DFT results

Q: What does r2SCAN+rVV10 give for LaAgMgSe3 (space group Pc)?
A: The magnetic moment per formula unit is 0.00 μB.

Q: What does DFT (r2SCAN) give for Ba2NiPdNH (space group Pmmm)?
A: The magnetic moment per formula unit is 0.00 μB.

Q: What does DFT (r2SCAN) give for Sr$_{2}$CoTeO$_{6}$ (space group I4/m, #87) (remark: another spin order may be lower)?
A: The magnetic moment per formula unit is 3.0 μB.

Task: estimate the PBE+U result for CdNiVO4 (space group Cmcm) (remark: another spin order may be lower).
Answer: total magnetic moment per formula unit 1.00 μB